{"formula": "β-K2SO4-type Cs2SeO4", "sg": "Pnma", "xc": "r²SCAN", "shear modulus [GPa]": 11.8, "Young's modulus [GPa]": 30.5, "ν": 0.29, "D_calc [g cm⁻³]": 4.44, "bulk modulus B [GPa]": 24.5, "Ranganathan–Ostoja-Starzewski anisotropy index": 0.01, "measured": "density = 4.4528 g/cm³ (293 K)"}
{"formula": "TiV2PtN", "sg": "P4/mmm, #123", "xc": "r²SCAN", "shear modulus [GPa]": 130, "Young's modulus [GPa]": 325, "ν": 0.25, "D_calc [g cm⁻³]": 9.36, "bulk modulus B [GPa]": 218, "Ranganathan–Ostoja-Starzewski anisotropy index": 0.12}
{"formula": "Pd4Pt5Zn2", "sg": "C2/m, #12", "xc": "r²SCAN", "shear modulus [GPa]": 57.1, "Young's modulus [GPa]": 157, "ν": 0.38, "D_calc [g cm⁻³]": 15.7, "bulk modulus B [GPa]": 212, "Ranganathan–Ostoja-Starzewski anisotropy index": 0.85}
{"formula": "NiSeCl", "sg": "Pmmn, #59", "xc": "r2SCAN+rVV10", "shear modulus [GPa]": 25.2, "Young's modulus [GPa]": 61.7, "ν": 0.22, "D_calc [g cm⁻³]": 5.00, "bulk modulus B [GPa]": 31.1, "Ranganathan–Ostoja-Starzewski anisotropy index": 1.7}
{"formula": "AgRu2(P2O7)2", "sg": "P-1, #2", "xc": "r²SCAN", "shear modulus [GPa]": 34.5, "Young's modulus [GPa]": 89.8, "ν": 0.30, "D_calc [g cm⁻³]": 4.23, "bulk modulus B [GPa]": 61.1, "Ranganathan–Ostoja-Starzewski anisotropy index": 4.2}
{"formula": "RhNb3(PO4)6", "sg": "R3", "xc": "r²SCAN", "shear modulus [GPa]": 43.5, "Young's modulus [GPa]": 106, "ν": 0.21, "D_calc [g cm⁻³]": 3.34, "bulk modulus B [GPa]": 60.7, "Ranganathan–Ostoja-Starzewski anisotropy index": 1.1}
{"formula": "BaZnOSe", "sg": "Cmcm, #63", "xc": "r²SCAN", "shear modulus [GPa]": 35.3, "Young's modulus [GPa]": 88.2, "ν": 0.25, "D_calc [g cm⁻³]": 5.91, "bulk modulus B [GPa]": 58.3, "Ranganathan–Ostoja-Starzewski anisotropy index": 0.66}
{"formula": "NiPtO3", "sg": "R-3, #148", "xc": "r2SCAN+U", "shear modulus [GPa]": 79, "Young's modulus [GPa]": 210}
{"formula": "ScSn3", "sg": "Pm-3m, #221", "xc": "r2SCAN+rVV10", "shear modulus [GPa]": 14, "Young's modulus [GPa]": 40}
{"formula": "AgInGeSe4", "sg": "I-4, #82", "xc": "r²SCAN", "shear modulus [GPa]": 17, "Young's modulus [GPa]": 44}
{"formula": "α-zinc silicate", "xc": "r²SCAN", "shear modulus [GPa]": 36, "Young's modulus [GPa]": 99}
{"formula": "Pd2CuAl", "sg": "P4/mmm, #123", "xc": "r²SCAN", "shear modulus [GPa]": 73.5, "Young's modulus [GPa]": 194, "ν": 0.32, "D_calc [g cm⁻³]": 9.28, "bulk modulus B [GPa]": 176, "Ranganathan–Ostoja-Starzewski anisotropy index": 0.98}
{"formula": "VMnC", "sg": "Pna21, #33", "xc": "r²SCAN", "shear modulus [GPa]": 115, "Young's modulus [GPa]": 280}
{"formula": "Y3Zn9In2", "sg": "Immm, #71", "xc": "r²SCAN", "shear modulus [GPa]": 45.1, "Young's modulus [GPa]": 114, "ν": 0.26, "D_calc [g cm⁻³]": 6.84, "bulk modulus B [GPa]": 78.8, "Ranganathan–Ostoja-Starzewski anisotropy index": 1.2}
{"formula": "MgPdCuAu", "sg": "Pmmm, #47", "xc": "r²SCAN", "shear modulus [GPa]": 56.5, "Young's modulus [GPa]": 148, "ν": 0.31, "D_calc [g cm⁻³]": 10.9, "bulk modulus B [GPa]": 133, "Ranganathan–Ostoja-Starzewski anisotropy index": 0.62}
{"formula": "SrGa2As2", "sg": "P21/c, #14", "xc": "r2SCAN+rVV10", "shear modulus [GPa]": 29, "Young's modulus [GPa]": 73}
{"formula": "beta1-potassium hexafluorouranate(IV)", "xc": "r2SCAN+U", "shear modulus [GPa]": 23.7, "Young's modulus [GPa]": 61.7, "ν": 0.30, "D_calc [g cm⁻³]": 5.18, "bulk modulus B [GPa]": 51.6, "Ranganathan–Ostoja-Starzewski anisotropy index": 0.76, "measured": "density = 5.1 g/cm³ (β1, hexagonal, X-ray diffraction)"}
{"formula": "Ta2Al4C5", "sg": "R-3m, #166", "xc": "r²SCAN", "shear modulus [GPa]": 153, "Young's modulus [GPa]": 374, "ν": 0.22, "D_calc [g cm⁻³]": 7.13, "bulk modulus B [GPa]": 222, "Ranganathan–Ostoja-Starzewski anisotropy index": 0.04}
{"formula": "Gd3ZnAlS7", "sg": "P63", "xc": "r²SCAN", "shear modulus [GPa]": 32.6, "Young's modulus [GPa]": 82.2, "ν": 0.26, "D_calc [g cm⁻³]": 5.09, "bulk modulus B [GPa]": 57.1, "Ranganathan–Ostoja-Starzewski anisotropy index": 0.27}
{"formula": "Sr2NbO4", "sg": "I4/mmm", "xc": "r²SCAN", "shear modulus [GPa]": 68.2, "Young's modulus [GPa]": 176, "ν": 0.29, "D_calc [g cm⁻³]": 5.40, "bulk modulus B [GPa]": 141, "Ranganathan–Ostoja-Starzewski anisotropy index": 0.43}
{"formula": "MnFe2Ge2", "sg": "Pmma, #51", "xc": "r²SCAN", "shear modulus [GPa]": 70.5, "Young's modulus [GPa]": 175, "ν": 0.24, "D_calc [g cm⁻³]": 7.36, "bulk modulus B [GPa]": 111, "Ranganathan–Ostoja-Starzewski anisotropy index": 0.11}
{"formula": "NbSiAs", "sg": "P4/nmm", "xc": "r²SCAN", "shear modulus [GPa]": 103, "Young's modulus [GPa]": 255, "ν": 0.23, "D_calc [g cm⁻³]": 6.69, "bulk modulus B [GPa]": 160, "Ranganathan–Ostoja-Starzewski anisotropy index": 0.27}
{"formula": "Co3Ga2", "sg": "P4/mmm, #123", "xc": "r²SCAN", "shear modulus [GPa]": 72, "Young's modulus [GPa]": 191}
{"formula": "CoAl2", "sg": "Pnma, #62", "xc": "r²SCAN", "shear modulus [GPa]": 83, "Young's modulus [GPa]": 209}